Simulation summary

Within DFT (r2SCAN), LaPd2Zn5 [Immm] is found to have an interband ε2 (3 eV) of 6.1 and an interband ε2 (5 eV) of 5.2.